{"formula": "Mg2Ni3Ga", "sg": "P63/mmc", "xc": "r2SCAN", "elastic stiffness constant C11 [GPa]": 223, "elastic stiffness constant C12 [GPa]": 71.4, "elastic stiffness constant C13 [GPa]": 76.8, "elastic stiffness constant C33 [GPa]": 237, "elastic stiffness constant C44 [GPa]": 53.0}
{"formula": "MgCdTeSe", "sg": "#9", "xc": "r²SCAN+rVV10", "elastic stiffness constant C46 [GPa]": 0.0}
{"formula": "Sr₃Pd₂O₆", "sg": "#15", "xc": "r2SCAN", "elastic stiffness constant C46 [GPa]": -2.4}
{"formula": "YMo₂B₆", "sg": "#71", "xc": "r2SCAN", "elastic stiffness constant C44 [GPa]": 179, "elastic stiffness constant C55 [GPa]": 185, "elastic stiffness constant C66 [GPa]": 207}
{"formula": "wurtzstannite copper cadmium germanium sulfide", "xc": "r2SCAN", "elastic stiffness constant C44 [GPa]": 24.8, "elastic stiffness constant C55 [GPa]": 25.7, "elastic stiffness constant C66 [GPa]": 27.3}
{"formula": "FeCr(PO₄)₂", "sg": "#11", "xc": "r²SCAN+U", "elastic stiffness constant C44 [GPa]": 68.0, "elastic stiffness constant C55 [GPa]": 55.9, "elastic stiffness constant C66 [GPa]": 52.5, "elastic stiffness constant C15 [GPa]": 4.3, "elastic stiffness constant C25 [GPa]": 8.1, "elastic stiffness constant C35 [GPa]": 5.7}
{"formula": "La2FeInO6", "sg": "P21/c", "xc": "r²SCAN+U", "elastic stiffness constant C11 [GPa]": 270, "elastic stiffness constant C12 [GPa]": 131, "elastic stiffness constant C13 [GPa]": 125, "elastic stiffness constant C22 [GPa]": 237, "elastic stiffness constant C23 [GPa]": 118, "elastic stiffness constant C33 [GPa]": 253}
{"formula": "NaCdVO₄", "sg": "#63", "xc": "r2SCAN", "elastic stiffness constant C44 [GPa]": 21.8, "elastic stiffness constant C55 [GPa]": 23.7, "elastic stiffness constant C66 [GPa]": 1.2}